Compound, Symmetry, Case, Functional, Remark, Result
trigonal Ga₂MgNi₂, No. 164, -, r2SCAN, -, modulus of rigidity 53.6 GPa; Young's modulus 139 GPa; Poisson's ratio σ 0.30; ρ 6.51 g/cm³; bulk modulus of elasticity 111 GPa; AU 0.75
rhombohedral B₂Ga₃P₅, No. 160, "neutral B vacancy (site 2 of 2), 30-atom cell, from the pure elements", PET-MAD-S 1.6 (machine-learned potential), -, defect formation enthalpy ΔHf 1.92 eV
monoclinic Ag₂S₃Si, No. 14, -, HSE06, -, Nv*K* for holes (HSE06) 1.6; smallest eigenvalue of the HSE06 hole effective mass tensor 1.38 m0; maximum effective mass of holes over all directions with the HSE06 hybrid functional 2.67 m0; minimum vertical separation between the two highest valence bands near the VBM (HSE06) 0.01 eV; assured valence-band Fermi surface complexity factor Nv*K* from HSE06 1.6; assured hole density-of-states effective mass (HSE06) 2.73 m0
tetragonal Cu₂Pd₅Y₂Zn, No. 127, -, r2SCAN, -, mean Bader effective charge QB of Y 1.77 e; mean Bader effective charge QB of Pd -0.69 e; mean Bader effective charge QB of Cu -0.18 e; mean Bader effective charge QB of Zn 0.26 e
orthorhombic LaPSi, No. 63, -, r2SCAN, -, unscreened Drude plasma frequency ħω_p 4.18 eV; minimum unscreened plasma energy over polarizations 0.74 eV; energy of the lowest plasmon mode 15.01 eV; fraction of incident sunlight absorbed by an opaque specimen 52 %; energy width ΔE of the hyperbolic window 1.52 eV
monoclinic cesium yttrium diphosphate, No. 14, -, r2SCAN, -, ΔE_hull 0.0 meV per atom; cohesive energy (E_coh) 5.78 eV per atom; ρ 3.54 g/cm³
triclinic C₂H₇GdO₈S, No. 2, -, r2SCAN+rVV10 shifted to the HSE06 gap, -, photon energy hν at the 1 per micron onset of direct absorption 6.86 eV; calculated optical absorption onset relative to Eg 0.09 eV; photon energy hν at the 10 per micron onset of direct absorption 7.75 eV; optical absorption coefficient for vertical transitions at a wavelength of 589 nm 0.00 per μm; ideal solar cell efficiency for a 0.5 μm thick absorber with direct absorption only 0.0 %
I-42d AgInS2(110) on I-42d MgSiAs2(110), -, -, r2SCAN+rVV10 with HSE06 band edges, not checked against measurements, valence band offset (AgInS₂ relative to MgSiAs₂) -0.53 eV; conduction band offset (AgInS₂ relative to MgSiAs₂) -0.84 eV